Computed values

orthorhombic Ti<sub>2</sub>CN (space group Pmmn) by GGA-PBEsol -> conventional cell volume 76.67 Å³, number of formula units Z 2
tetragonal ordered Sr<sub>0.5</sub>Ca<sub>1.5</sub>Ga (space group P4mm) by PET-MAD-S 1.6 (machine-learned potential) -> unit-cell volume (6 atoms) 191.7 Å³
HfClI3 (space group P63mc) by r2SCAN+D3(BJ) (remark: doubtful: two programs disagree under rev-vdW-DF2) -> volume of the conventional unit cell 445.7 Å³, number of formula units Z 2, volume per atom 44.57 Å³
fergusonite NbLuO<sub>4</sub> (space group C2/c) by r2SCAN+rVV10 -> volume of the unit cell (Z = 4) 281.5 Å³, volume per atom 11.73 Å³
Li4ClF3 (space group Pm-3m) by LAK -> volume of the unit cell 83.72 Å³, number of atoms in the cell 8
tetragonal AlIn<sub>4</sub>Hf<sub>5</sub> (space group P4/mmm) by PBEsol+SOC -> unit cell volume 202.4 Å³, number of formula units Z 1
tetragonal Tl<sub>2</sub>RbCsF<sub>4</sub> (space group I4/mmm) by r²SCAN -> unit cell volume 328.0 Å³, number of formula units Z 2
hexagonal ordered Ge<sub>1.5</sub>Sn<sub>1.5</sub>N<sub>4</sub> (space group P-6) by GGA-PBEsol -> cell volume 198.9 Å³, number of atoms in the cell 14
tetragonal B<sub>7</sub>NP<sub>6</sub> (space group I-4m2) by GFN1-xTB (tight binding) -> cell volume 309.6 Å³, number of formula units Z 2
NaAlNb2O6 (space group P4/mmm) by GGA-PBE -> unit cell volume (10 atoms) 127.5 Å³, volume per atom 12.75 Å³
triclinic Mo<sub>7</sub>La<sub>7</sub>O<sub>30</sub> (space group P-1) by r2SCAN+U -> volume of the unit cell 578.6 Å³, number of atoms in the cell 44
YPt2Al (space group Pnma) by GGA-PBE -> unit cell volume 295.8 Å³, number of formula units Z 4, volume per atom 18.49 Å³
TaCo (space group P-6m2) by DFT-LDA -> volume of the conventional unit cell (2 atoms) 27.44 Å³
YbNi4Cd (space group F-43m) by rev-vdW-DF2 -> cell volume 331.0 Å³, number of formula units Z 4, volume per atom 13.79 Å³
Ba3Sc2O6 (space group I4/mmm) by GGA-PBEsol -> unit cell volume 359.4 Å³, number of formula units Z 2
orthorhombic NiSc<sub>2</sub>S (space group Cmcm) by r2SCAN+rVV10 -> volume of the unit cell 272.2 Å³, number of formula units Z 4
trigonal CaGeP<sub>2</sub> (space group P3m1) by PET-OMat-S (machine-learned potential) -> cell volume (Z = 1) 106.8 Å³
tetragonal CuPt<sub>5</sub>P (space group P4/mmm) by r²SCAN -> conventional cell volume 104.0 Å³, number of formula units Z 1
CsS3 (space group P-1) by r²SCAN -> unit cell volume (Z = 4) 510.6 Å³, volume per atom 31.91 Å³
Ga4CO4 (space group I-4) by SCAN+rVV10 -> unit-cell volume 231.3 Å³, number of atoms in the cell 18
orthorhombic PdMgF<sub>4</sub> (space group Cmmm) by r²SCAN -> volume of the unit cell (Z = 2) 148.4 Å³, volume per atom 12.36 Å³
tetragonal LiSrSeF (space group P4/nmm) by r2SCAN-L -> unit cell volume 151.0 Å³, number of atoms in the cell 8
rock-salt LaP by MS2 -> unit cell volume 220.5 Å³, number of atoms in the cell 8
tetragonal Ga<sub>3</sub>P<sub>2</sub>Sb (space group I-4m2) by DFT-LDA -> unit cell volume 264.8 Å³, number of formula units Z 2, volume per atom 22.07 Å³